First-principles data

BaCu2S2 (space group I4/mmm) was studied in PET-OMat-S (machine-learned potential), where its cell volume (Z = 2) equals 193.7 Å³.